DFT results

When Pd5AuSn3 in P6_3/mcm, hexagonal is calculated with DFT-r2SCAN, the EFG V_zz (Sn) is 11.8 ×10²¹ V/m² and the asymmetry parameter η of the Sn EFG tensor is 0.25.
We ran DFT-r2SCAN on Y4PdZn2Al in R-3m, rhombohedral and found that its EFG V_zz (Pd) is 2.26 ×10²¹ V/m², its asymmetry parameter η of the Pd EFG tensor is 0.00, its magnitude of C_Q(Pd) is 36.0 MHz, its position of the highest-frequency peak in the palladium NQR spectrum is 10.8 MHz, its EFG V_zz (Zn) is 0.38 ×10²¹ V/m² and its asymmetry parameter η of the Zn EFG tensor is 0.00.
We ran DFT-r2SCAN on Nb3Fe8Al in R3m and found that its EFG V_zz (Al) is -0.08 ×10²¹ V/m², its asymmetry parameter η of the Al EFG tensor is 0.00, its magnitude of C_Q(Al) is 0.300 MHz and its position of the highest-frequency peak in the aluminum NQR spectrum is 0.090 MHz.
When LaMn2GeN in Cmcm, orthorhombic is calculated with DFT-r2SCAN, the EFG V_zz (N) is -0.78 ×10²¹ V/m², the asymmetry parameter η of the N EFG tensor is 0.97, the magnitude of C_Q(N) is 0.387 MHz and the position of the highest-frequency peak in the nitrogen NQR spectrum is 0.384 MHz.
When Ba8PtAg2Au in P2/m, monoclinic is calculated with DFT-r2SCAN, the EFG V_zz (Ag) is -1.85 ×10²¹ V/m² and the asymmetry parameter η of the Ag EFG tensor is 0.73.
We ran r²SCAN+rVV10 on BaPbOS in Pca2_1, orthorhombic and found that its EFG V_zz (Ba) is 9.71 ×10²¹ V/m², its asymmetry parameter η of the Ba EFG tensor is 0.69, its magnitude of C_Q(Ba) is 55.4 MHz, its position of the highest-frequency peak in the barium NQR spectrum is 29.8 MHz, its EFG V_zz (Pb) is -49.8 ×10²¹ V/m² and its asymmetry parameter η of the Pb EFG tensor is 0.27.
We ran DFT-r2SCAN on Ag2AuSn2 in P-1, triclinic and found that its EFG V_zz (Ag) is -3.99 ×10²¹ V/m², its EFG V_zz (Sn) is -4.71 ×10²¹ V/m² and its asymmetry parameter η of the Sn EFG tensor is 0.46.
When TlCrO4Br in C2/m, monoclinic is calculated with DFT-r2SCAN, the EFG V_zz (Tl) is -6.36 ×10²¹ V/m², the asymmetry parameter η of the Tl EFG tensor is 0.32, the EFG V_zz (Cr) is 0.53 ×10²¹ V/m², the asymmetry parameter η of the Cr EFG tensor is 0.24, the magnitude of C_Q(Cr) is 1.92 MHz and the position of the highest-frequency peak in the chromium NQR spectrum is 0.970 MHz.
When LaY2Ni4Ga2 in C2/m, monoclinic is calculated with DFT-r2SCAN, the EFG V_zz (Ga) is 8.42 ×10²¹ V/m², the asymmetry parameter η of the Ga EFG tensor is 0.29, the magnitude of C_Q(Ga) is 34.8 MHz and the position of the highest-frequency peak in the gallium NQR spectrum is 17.7 MHz.
We ran DFT-r2SCAN on double half-Heusler Ti2FeNiSb2 and found that its EFG V_zz (Ni) is -0.50 ×10²¹ V/m², its asymmetry parameter η of the Ni EFG tensor is 0.00, its magnitude of C_Q(Ni) is 1.94 MHz, its position of the highest-frequency peak in the nickel NQR spectrum is 0.971 MHz, its EFG V_zz (Sb) is -4.08 ×10²¹ V/m² and its asymmetry parameter η of the Sb EFG tensor is 0.90.
We ran r²SCAN+rVV10 on AgCuCdSnSe4 in I-4, tetragonal and found that its EFG V_zz (Cd) is -4.42 ×10²¹ V/m², its asymmetry parameter η of the Cd EFG tensor is 0.00, its EFG V_zz (Sn) is 1.47 ×10²¹ V/m², its asymmetry parameter η of the Sn EFG tensor is 0.00, its EFG V_zz (Se) is 25.7 ×10²¹ V/m² and its asymmetry parameter η of the Se EFG tensor is 0.33.
When FeGeOS in Pca21 is calculated with DFT-r2SCAN, the EFG V_zz (O) is -8.33 ×10²¹ V/m², the asymmetry parameter η of the O EFG tensor is 0.80, the magnitude of C_Q(O) is 5.16 MHz, the position of the highest-frequency peak in the oxygen NQR spectrum is 1.41 MHz, the EFG V_zz (S) is 4.13 ×10²¹ V/m² and the asymmetry parameter η of the S EFG tensor is 0.32.
When Ho2CuGe4O12 in P-1 is calculated with r²SCAN+U, the EFG V_zz (Cu) is -15.2 ×10²¹ V/m², the asymmetry parameter η of the Cu EFG tensor is 0.02, the magnitude of C_Q(Cu) is 80.8 MHz and the position of the highest-frequency peak in the copper NQR spectrum is 40.4 MHz.
We ran DFT-r2SCAN on Ca3Rh3Si2 in Pnma, orthorhombic and found that its EFG V_zz (Si) is 2.38 ×10²¹ V/m² and its asymmetry parameter η of the Si EFG tensor is 0.84.
When CaRhGa in P4/nmm, tetragonal is calculated with DFT-r2SCAN, the EFG V_zz (Ga) is 0.10 ×10²¹ V/m², the asymmetry parameter η of the Ga EFG tensor is 0.00, the magnitude of C_Q(Ga) is 0.400 MHz and the position of the highest-frequency peak in the gallium NQR spectrum is 0.200 MHz.
We ran DFT-r2SCAN on ScNi8In3 in P3m1, trigonal and found that its EFG V_zz (Sc) is -0.78 ×10²¹ V/m², its asymmetry parameter η of the Sc EFG tensor is 0.00, its magnitude of C_Q(Sc) is 4.15 MHz and its position of the highest-frequency peak in the scandium NQR spectrum is 0.890 MHz.